Within r2SCAN meta-GGA, GeO2 [C2/m] is found to have a unit-cell volume of 175.9 Å³ and a number of formula units Z of 6.
K$_{3}$LaCl$_{6}$ [Fm$\bar{3}$m] was studied in vdW-DF-cx, where its volume of the conventional unit cell (Z = 4) equals 1471 Å³ and its volume per atom equals 36.77 Å³.
Within MACE-MPA-0 (machine-learned potential), LiSmS$_{2}$ [P4/mmm] is found to have a cell volume V (4 atoms) of 86.88 Å³.
Sc$_{5}$Au$_{4}$Tl [P4/mmm] was studied in r2SCAN meta-GGA, where its cell volume equals 201.0 Å³ and its number of formula units Z equals 1.